First-principles data

We ran r2SCAN+D4 on tetragonal As4O4Cl12 [I-4] and found that its density is 2.85 g/cm3 and its energy relative to competing phases is 64 meV per atom.
We ran r²SCAN on cubic FeZn3 [Pm-3m] and found that its density is 8.04 g/cm3, its cohesive energy is 2.29 eV per atom and its electronic DOS g(EF) is 0.347 per eV per atom.
When BaCuVS4 [Ama2] is calculated with GGA-PBE, the density is 3.64 g/cm3 and the cohesive energy is 4.45 eV per atom.
When monoclinic BaNi3O6 [C2/m] is calculated with r2SCAN+U, the density is 5.22 g/cm3 and the energy relative to competing phases is 32 meV per atom.
We ran r²SCAN on trigonal PrMg3Te4 [P3m1] and found that its density is 4.46 g/cm3 and its electronic DOS g(EF) is 0.17 per eV per atom.
When full-Heusler Li2CaSn is calculated with r²SCAN, the density is 3.46 g/cm3, the energy relative to competing phases is -55 meV per atom and the cohesive energy is 2.70 eV per atom.
We ran r2SCAN+rVV10 on orthorhombic sodium aurate [Cmcm] and found that its density is 7.38 g/cm3 and its cohesive energy is 3.52 eV per atom.
When orthorhombic RbPN2 [Cmce] is calculated with r²SCAN, the density is 3.91 g/cm3 and the cohesive energy is 4.12 eV per atom.
When Li3V2O5 [P1] is calculated with r2SCAN+U, the density is 3.91 g/cm3 and the energy relative to competing phases is 28 meV per atom.
We ran GGA-PBEsol on triclinic LiMnVO5 [P-1] and found that its density is 3.34 g/cm3.
We ran r²SCAN on tetragonal Tl2PdF4 [P4/mmm] and found that its density is 6.81 g/cm3 and its cohesive energy is 3.40 eV per atom.
Measurements on AgIn5S8 (spinel, Fd-3m) find a density of 4.85 g/cm³ (directly measured, not X-ray). When AgIn5S8 [F-43m] is calculated with r²SCAN, the density is 4.84 g/cm3, the energy relative to competing phases is -12 meV per atom and the cohesive energy is 3.46 eV per atom.